Calculated properties

When InSb₃Se₆ (P2₁/m) is calculated with r2SCAN+rVV10, the volume of the conventional unit cell (Z = 2) is 555.0 Å³.